compound & space group & case & method & remark & result \\
\hline
Hf3ZrO8 & P-1 & interstitial Zr & HSE06 hybrid DFT & - & trap level E$_t$ − E$_v$ (+4/+3) 3.03 eV; trap depth E$_c$ − E$_t$ (+4/+3) 2.48 eV; trap level E$_t$ − E$_v$ (+3/+2) 3.66 eV; trap depth E$_c$ − E$_t$ (+3/+2) 1.85 eV; trap level E$_t$ − E$_v$ (+2/+1) 4.12 eV; trap depth E$_c$ − E$_t$ (+2/+1) 1.39 eV \\
orthorhombic lanthanum indium oxide & Pnma, orthorhombic & magnesium-on-indium substitution (MgIn) & HSE06 hybrid DFT & - & trap level E$_t$ − E$_v$ (+1/-1) 0.65 eV; trap depth E$_c$ − E$_t$ (+1/-1) 3.65 eV \\
zircon-type lutetium vanadate & I4$_1$/amd, tetragonal & vanadium monovacancy (v$_{V}$) & r2SCAN with HSE06 band edges & further charges may be stable & trap level E$_t$ − E$_v$ (+2/+1) 1.76 eV; trap depth E$_c$ − E$_t$ (+2/+1) 2.72 eV; trap level E$_t$ − E$_v$ (+1/-1) 2.99 eV; trap depth E$_c$ − E$_t$ (+1/-1) 1.49 eV \\
diboron trioxide-II & - & silicon-on-boron substitution (SiB) & r2SCAN with HSE06 band edges & further charges may be stable & trap level E$_t$ − E$_v$ (+1/-1) 6.27 eV; trap depth E$_c$ − E$_t$ (+1/-1) 4.37 eV \\
ZnGa2SiAs4 & I-42m & Ga vacancy & HSE06 hybrid DFT & further charges may be stable & trap level E$_t$ − E$_v$ (+3/+2) 0.00 eV; trap depth E$_c$ − E$_t$ (+3/+2) 1.68 eV; trap level E$_t$ − E$_v$ (+2/+1) 0.24 eV; trap depth E$_c$ − E$_t$ (+2/+1) 1.44 eV; trap level E$_t$ − E$_v$ (+1/-1) 0.56 eV; trap depth E$_c$ − E$_t$ (+1/-1) 1.12 eV \\
A-type lanthanum sesquioxide & - & iron-on-lanthanum substitution (FeLa) & r2SCAN with HSE06 band edges & further charges may be stable & trap level E$_t$ − E$_v$ (+3/+2) 0.69 eV; trap depth E$_c$ − E$_t$ (+3/+2) 4.60 eV; trap level E$_t$ − E$_v$ (+2/+1) 0.97 eV; trap depth E$_c$ − E$_t$ (+2/+1) 4.31 eV; trap level E$_t$ − E$_v$ (+1/0) 0.98 eV; donor ionization energy (+1/0) 4.31 eV \\
HfZrO4 & Pc & Sr on Hf's site next to Y on Hf's site, an ordered alloy & HSE06 hybrid DFT & the host may rearrange around Sr_Hf–Y_Hf(+2); the host may rearrange around Sr_Hf–Y_Hf(+1) & trap level E$_t$ − E$_v$ (+2/+1) 0.42 eV; trap depth E$_c$ − E$_t$ (+2/+1) 5.16 eV \\
RbTi2Br9 & P2/c & Nb on Ti's site & HSE06 hybrid DFT & - & trap level E$_t$ − E$_v$ (+1/0) 1.51 eV; donor ionization energy (+1/0) 1.19 eV; acceptor ionization energy (0/-1) 2.52 eV \\
monoclinic rubidium tantalate & - & fluorine-on-oxygen substitution (FO), site 4i at 0.33 0 0.91 & r2SCAN with HSE06 band edges & further charges may be stable & trap level E$_t$ − E$_v$ (+1/0) 4.38 eV; donor ionization energy (+1/0) 0.76 eV \\
baddeleyite (zirconium(IV) oxide) & - & titanium-on-zirconium substitution (TiZr) & HSE06 hybrid DFT & the host may rearrange around Ti_Zr(+2) & trap level E$_t$ − E$_v$ (+2/+1) 0.23 eV; trap depth E$_c$ − E$_t$ (+2/+1) 4.98 eV \\
kesterite AgCuZnSnSe$_4$ & - & silver monovacancy (VAg) & r2SCAN+rVV10 with HSE06 band edges & - & acceptor ionization energy (0/-1) 0.03 eV; trap depth E$_c$ − E$_t$ (0/-1) 0.76 eV \\
Ba$_2$Y$_2$O$_5$ & C2/m, monoclinic & potassium-on-barium substitution (KBa) & DD-RSH-CAM & - & trap level E$_t$ − E$_v$ (+1/0) 1.58 eV; donor ionization energy (+1/0) 4.14 eV; acceptor ionization energy (0/-1) 1.86 eV; trap depth E$_c$ − E$_t$ (0/-1) 3.85 eV \\